Computed values

CdP2Si (I-42d, no. 122) by GGA-PBEsol (remark: the highest of several in any direction) => LO phonon frequency at Γ 496 cm-1
2H-Se2W by PBE+U (remark: the highest of several in any direction) => LO phonon frequency at Γ 300 cm-1